Computed values

Calculations on I4/mmm BaO2(110) on R-3m BaTiF6(11-20) with r²SCAN+rVV10 with HSE06 band edges yield a valence-band edge of BaO2 above that of BaTiF6 of 4.67 eV and a conduction-band edge of BaO2 above that of BaTiF6 of 1.89 eV.
With r²SCAN+rVV10 with HSE06 band edges, we obtain for I-42d CuGaSe2(110) on P-4m2 Ga2AsP(100) [zincblende (110)] (remark: not checked against measurements) a valence-band edge of CuGaSe2 above that of Ga2AsP of -0.16 eV and a conduction-band edge of CuGaSe2 above that of Ga2AsP of -0.55 eV.
Calculations on a rhombohedral Ga2O3(01-12)/orthorhombic GeAsSe(001) stack with r²SCAN+rVV10 with HSE06 band edges yield a valence-band edge of Ga2O3 above that of GeAsSe of -1.16 eV and a conduction-band edge of Ga2O3 above that of GeAsSe of 1.20 eV.
Calculations on a tetragonal CuAlTe2(110)/cubic Cu2O(110) stack with r²SCAN+rVV10 with HSE06 band edges yield a valence-band edge of CuAlTe2 above that of Cu2O of 0.156 eV and a conduction-band edge of CuAlTe2 above that of Cu2O of 0.315 eV.
Calculations on a tetragonal MgGeP2(100)/tetragonal Si3Ge(110) [diamond structure (100)] stack, lattice match 3 with r²SCAN+rVV10 with HSE06 band edges (remark: not checked against measurements) yield a valence-band edge of MgGeP2 above that of Si3Ge of -0.63 eV and a conduction-band edge of MgGeP2 above that of Si3Ge of 0.64 eV.
Calculations on F-43m CdS(100) on P-4m2 AlGaAs2(001) [zincblende (100)], fit 4 with r²SCAN+rVV10 with HSE06 band edges (remark: not checked against measurements) yield a valence-band edge of CdS above that of AlGaAs2 of -1.11 eV and a conduction-band edge of CdS above that of AlGaAs2 of -0.75 eV.
Calculations on a tetragonal AlInP2(001) [zincblende (100)]/cubic CaTe(100) stack with r²SCAN+rVV10 with HSE06 band edges yield a valence-band edge of AlInP2 above that of CaTe of -0.03 eV and a conduction-band edge of AlInP2 above that of CaTe of 0.13 eV.
Calculations on a cubic LiZnN(100)/cubic Gd2Ti2O7(100) stack with r²SCAN+rVV10 with HSE06 band edges (remark: 4f levels left out) yield a valence-band edge of LiZnN above that of Gd2Ti2O7 of 3.09 eV and a conduction-band edge of LiZnN above that of Gd2Ti2O7 of 0.494 eV.
With r²SCAN+rVV10 with HSE06 band edges, we obtain for a trigonal CaZn2P2(0001)/cubic Xe(111) stack, lattice match 2 a valence-band edge of CaZn2P2 above that of Xe of 3.77 eV and a conduction-band edge of CaZn2P2 above that of Xe of -1.70 eV.
With r²SCAN+rVV10 with HSE06 band edges, we obtain for a cubic AgBr(100)/orthorhombic SrHfO3(101) stack, lattice match 2 a valence-band edge of AgBr above that of SrHfO3 of 1.85 eV and a conduction-band edge of AgBr above that of SrHfO3 of -1.95 eV.
Calculations on an orthorhombic SrIn2O4(001)/cubic CsH(100) stack with r²SCAN+rVV10 with HSE06 band edges yield a valence-band edge of SrIn2O4 above that of CsH of -1.20 eV and a conduction-band edge of SrIn2O4 above that of CsH of -0.93 eV.
With r²SCAN+rVV10 with HSE06 band edges, we obtain for a tetragonal ZrO2(001)/rhombohedral BaGeF6(10-10) stack a valence-band edge of ZrO2 above that of BaGeF6 of 2.86 eV and a conduction-band edge of ZrO2 above that of BaGeF6 of -0.00547 eV.